Q: What does r²SCAN+rVV10 give for Rb3Pa2S5Cl2 [I4/mmm]?
A: The formation energy per atom is -1.9 eV per atom.

Q: What does DFT-HSE06 give for Ti2VSi2 [P4/mbm, tetragonal]?
A: The formation energy per atom is -0.8 eV per atom.